When MgAl2 (space group P-3m1) is calculated with SevenNet-l3i5 (machine-learned potential), the unit cell volume (Z = 1) is 55.67 Å³.
We ran PBE on K2SeO3 (space group P-3m1) and found that its unit cell volume is 243.5 Å³ and its number of formula units Z is 2.
We ran LAK on SrCaMgAsSb (space group Cmc2_1) and found that its volume of the unit cell (20 atoms) is 605.5 Å³ and its volume per atom is 30.27 Å³.
We ran MS-B86bl on PbCdSe2 (space group P4/mmm) and found that its volume of the unit cell (Z = 1) is 106.2 Å³.
We ran HSE06 on MnFePtNi (space group Imm2) (remark: doubtful: it relaxed to a cell whose proportions differ from the given one's by over 8%) and found that its unit cell volume is 112.4 Å³ and its number of formula units Z is 2.
When KAg11V4O16 (space group Pbca) is calculated with B3LYP, the cell volume is 2043 Å³ and the number of atoms in the cell is 128.
We ran PBEsol on CoAsS (space group P213) and found that its volume of the unit cell (Z = 4) is 166.2 Å³ and its volume per atom is 13.85 Å³.
When GdCdAlTiO6 (space group Pc) is calculated with r2SCAN+U, the unit cell volume (Z = 2) is 214.6 Å³ and the volume per atom is 10.73 Å³.
We ran SevenNet-0 (machine-learned potential) on K4HClBr2 (space group P2/m) and found that its volume of the conventional unit cell is 267.2 Å³ and its number of atoms in the cell is 8.
When Zn6SeS2Te3 (space group P31m) is calculated with Stillinger-Weber (force field), the unit-cell volume (12 atoms) is 296.4 Å³.
We ran r²SCAN on BeGeP2 (space group I-42d) and found that its volume of the unit cell (16 atoms) is 279.5 Å³ and its volume per atom is 17.47 Å³.
We ran PET-MAD-S 1.6 (machine-learned potential) on In7P (space group P-6m2) (remark: doubtful: it relaxed to a cell whose proportions differ from the given one's by over 8%) and found that its unit cell volume is 200.5 Å³, its number of formula units Z is 1 and its volume per atom is 25.06 Å³.
We ran r²SCAN on Ba8Sb3AsH4 (space group I4mm) and found that its cell volume V is 1005 Å³ and its number of atoms in the cell is 32.
When Ga2Ti2Sn2O9 (space group P21) is calculated with r²SCAN, the volume of the unit cell (30 atoms) is 395.7 Å³.
We ran r²SCAN on Mo4BCP2 (space group P-3m1) and found that its unit cell volume is 102.3 Å³ and its number of formula units Z is 1.
When rock-salt NaCl (space group Fm-3m) is calculated with PBEsol, the volume of the unit cell is 176.0 Å³, the number of formula units Z is 4 and the volume per atom is 21.99 Å³.